{"compound": "Zn3(BO3)2", "space_group": "P-1, triclinic", "system": "p-type carriers", "method": "r²SCAN with spin–orbit coupling", "Seebeck coefficient S at T = 900 K and doping concentration 1e+18 cm⁻³ [uV/K]": 776, "Seebeck coefficient S at T = 900 K and doping concentration 1e+19 cm⁻³ [uV/K]": 577, "Seebeck coefficient S at T = 900 K and doping concentration 1e+20 cm⁻³ [uV/K]": 379, "Seebeck coefficient S at T = 900 K and doping concentration 1e+21 cm⁻³ [uV/K]": 180}
{"compound": "Ag3WO3F3", "space_group": "R3, rhombohedral", "system": "conduction-band electrons", "method": "r²SCAN with spin–orbit coupling", "Seebeck coefficient S at T = 900 K and doping concentration 1e+18 cm⁻³ [uV/K]": -593, "Seebeck coefficient S at T = 900 K and doping concentration 1e+19 cm⁻³ [uV/K]": -396, "Seebeck coefficient S at T = 900 K and doping concentration 1e+20 cm⁻³ [uV/K]": -207, "Seebeck coefficient S at T = 900 K and doping concentration 1e+21 cm⁻³ [uV/K]": -70}
{"compound": "SrBiO3", "space_group": "R-3c, rhombohedral", "system": "conduction-band electrons", "method": "r²SCAN with spin–orbit coupling", "remark": "The undoped crystal's own electrons and holes change the coefficient by 10 μV/K or more up to 10²¹ per cm³ at 300 K, up to 10²¹ at 600 K and up to 10²¹ at 900 K, and the second set's often at heavier doping and lower temperature too. Those values, of which some even have their sign reversed, hang on the overlap, and on giving electrons and holes the same relaxation time. r2SCAN can close a real gap. HSE06 gives these bands no gap", "Seebeck coefficient S at T = 900 K and doping concentration 1e+18 cm⁻³ [uV/K]": 6, "Seebeck coefficient S at T = 900 K and doping concentration 1e+19 cm⁻³ [uV/K]": 6, "Seebeck coefficient S at T = 900 K and doping concentration 1e+20 cm⁻³ [uV/K]": 6, "Seebeck coefficient S at T = 900 K and doping concentration 1e+21 cm⁻³ [uV/K]": 2}
{"compound": "NaCuO2", "space_group": "C2/m, monoclinic", "system": "conduction-band electrons", "method": "HSE06 with spin–orbit coupling", "Seebeck coefficient S at T = 900 K and doping concentration 1e+18 cm⁻³ [uV/K]": -746, "Seebeck coefficient S at T = 900 K and doping concentration 1e+19 cm⁻³ [uV/K]": -548, "Seebeck coefficient S at T = 900 K and doping concentration 1e+20 cm⁻³ [uV/K]": -352, "Seebeck coefficient S at T = 900 K and doping concentration 1e+21 cm⁻³ [uV/K]": -172}